We ran DFT-r2SCAN on Rb2SnZn2Te4 (C2/m) and found that its unit cell volume (Z = 2) is 621.7 Å³ and its volume per atom is 34.54 Å³.